crystal & symmetry & functional & remark & result \\
\hline
VSb2I2 & P-3m1 & r2SCAN+rVV10 & - & unit cell volume 169.7 Å³; number of atoms in the cell 5 \\
MoW2GeSi5 & Cm & LAK & - & unit cell volume (18 atoms) 248.8 Å³ \\
Au2Ho & I4/mmm & PBE+D3 & - & unit cell volume (Z = 2) 120.7 Å³ \\
CuMgF6 & C2/m & SevenNet-0 (machine-learned potential) & doubtful: it relaxed to a cell whose proportions differ from the given one's by over 8% & unit cell volume (Z = 2) 227.4 Å³ \\
Al4Ti & R-3m & EAM (force field) & - & unit cell volume (hexagonal axes) 246.8 Å³; number of atoms in the cell 15; volume per atom 16.45 Å³ \\
Ga2In2TeSe2S & Cm & r2SCAN+rVV10 & - & unit cell volume 444.5 Å³; number of atoms in the cell 16 \\
IrPt6CuSi4 & P-42m & r2SCAN & - & unit cell volume 180.8 Å³; number of formula units Z 1 \\
Fe4Bi2O9 & Pbam & r2SCAN+U & - & unit cell volume (Z = 2) 410.4 Å³ \\